Compound & Space group & Functional & R at 589 nm [%] & Refractive index at a wavelength of 589 nm & Optical extinction coefficient at a wavelength of 589 nm & Refractive index at a wavelength of 193 nm & Optical extinction coefficient at a wavelength of 193 nm \\
\hline
Cu$_{4}$Al$_{3}$Sn$_{3}$ & P3m1, #156 & DFT (r2SCAN) & 68.72 & 3.068 & 4.763 & 0.690 & 2.079 \\